Computed values

Formula  Space group  Case  observed  Theory  Remark  Surface ionization energy [eV]
TaLaO4  C2/c  (110) slab, outermost layer LaO, subsurface O, from the bulk band edges  -  HSE06 hybrid DFT  -  5.8
Ga2ZnGeN4  Pmn21  (110) slab  -  r2SCAN meta-GGA  -  5.9
C12H12Br2N2Zn  P-1  (01-1) surface, ending in H (out of CH3) over CH (out of ZnCH2), half a plane of C, N, 2 H (out of 3 H) and CH, from the bulk band edges  -  HSE06 hybrid DFT  -  6.8
Zn3SeS2  Cc  (13-3) surface, ending in Zn3SeS2 over Zn3SeS2, from the bulk band edges  -  r2SCAN meta-GGA  -  6.2
Cu2LuO4  C2/c  (111) slab, outermost layer O, subsurface LuO, from the bulk band edges  -  r2SCAN meta-GGA  -  5.4
MnSr2Si2O7 melilite  -  (110) slab, outermost layer Sr, subsurface 2 O, from the bulk band edges  -  HSE06 hybrid DFT  -  4.8
BaSi2O2N2  Pbcn  (100) surface, ending in half a plane of Ba over O, from the bulk band edges  -  HSE06 hybrid DFT  -  3.2
CrMgF6  R-3  (01-12) slab, outermost layer F, subsurface 2 F, from the bulk band edges  -  r2SCAN+U  -  9.0
AlZn2AgSe4  I-42m  (110) slab, outermost layer AgAlSe2, subsurface Se, from the bulk band edges  -  HSE06 hybrid DFT  -  6.2
51R-SiC  R3m  (01-12) slab, outermost layer a half-occupied layer of Si2C2, subsurface Si2C2 and Si3C3, from the bulk band edges  SiC (phase not stated): surface ionisation energy = 6.46 eV (p-type; sum of electron affinity and band gap)  r2SCAN meta-GGA  -  5.8
KHBr2  P63/mmc  (11-20) slab, 10.2 Å slab  -  r2SCAN meta-GGA  -  6.8
VMnSbO6  Pbcn  (001) slab, outermost layer O, subsurface O and O, from the bulk band edges  -  HSE06 hybrid DFT  -  6.8
Zn3HgS3Se  R3m  (11-20) slab, 3.9 Å slab  -  HSE06 hybrid DFT  -  6.5
ZnBa2As2  Ibam  (010) slab, outermost layer Ba, subsurface As, from the bulk band edges  -  r2SCAN+rVV10  -  2.8
Pb2NbO8Se2Cl  P21  (001) slab, outermost layer Cl, subsurface Pb and O, from the bulk band edges  -  HSE06 hybrid DFT  -  7.6
ZrAg2F6  P42/mnm  (110) slab, outermost layer F, subsurface 2 F, from the bulk band edges  -  r2SCAN meta-GGA  -  7.1
FeCa4O5  I4/m  (001) slab, 9.4 Å slab  -  HISS  doubtful: this k-mesh is coarse for a metal  4.2
Mn2MgO4  Cm  (110) slab, outermost layer a half-occupied layer of Mn, subsurface Mg, from the bulk band edges  -  r2SCAN+U  -  3.7
YRbTe2  P63/mmc  (10-10) slab, outermost layer Rb (out of RbTe2), subsurface 2 Te (out of RbTe2) and 2 Y, from the bulk band edges  -  HSE06 hybrid DFT  -  4.4
C18H28Cl4N4O10S2Zn  P-1  (1-10) surface, ending in H (out of CHS) over H (out of CH), H, C (out of CH), CH (out of COH), half a plane of H, N, H (out of CH), Cl, C (out of CH), half a plane of H, O (out of COH), H, Cl, O, H (out of CH), H, CH2, C (out of CH), CH, H, CS (out of CHS) and C2O2, from the bulk band edges  -  r2SCAN+rVV10  -  5.3
BeCdTe2  I-42d  (102) slab, outermost layer Te, subsurface Cd2Be2Te2, from the bulk band edges  -  HSE06 hybrid DFT  -  5.7
Tl4V2O7  P-3m1  (0001) surface, ending in Tl over 3 O, from the bulk band edges  -  r2SCAN meta-GGA  -  5.2
Mg5Se4S  Immm  (001) surface, ending in half a plane of MgSe over MgSe, from the bulk band edges  -  HSE06 hybrid DFT  -  5.6
chalcopyrite BeGeP2  -  (001) slab, outermost layer a half-occupied layer of P, subsurface BeGe, from the bulk band edges  -  r2SCAN meta-GGA  -  5.7
InTlF3  C2/m  (110) slab, 12.5 Å slab  -  vdW-DF-cx  -  5.8
BaC4O4  I4/mcm  (100) surface, ending in 2 O over 2 C, from the bulk band edges  -  r2SCAN meta-GGA  -  5.5
ordered Cd0.25Zn0.75O  Pmn21  (010) slab  -  r2SCAN+rVV10  -  5.6
ZnMg2LaP3  P63/mmc  (10-10) slab, outermost layer Mg2P (out of Mg2ZnP3), subsurface ZnP2 (out of Mg2ZnP3) and 2 La, from the bulk band edges  -  r2SCAN meta-GGA  -  4.5
AgCuCdSiTe4  I-4  (103) surface, ending in Te over Si, from the bulk band edges  -  r2SCAN+rVV10  -  5.0
SnAuSbTe3  P21/m  (010) slab, 6.4 Å slab  -  HSE06 hybrid DFT  -  5.0
cubic Mo4GaSe8  -  (111) slab, outermost layer Ga, subsurface Se, from the bulk band edges  -  HSE06 hybrid DFT  -  6.2
IrY2O6  P21/c  (011) slab, outermost layer O, subsurface Y, O and O, from the bulk band edges  -  r2SCAN meta-GGA  -  5.3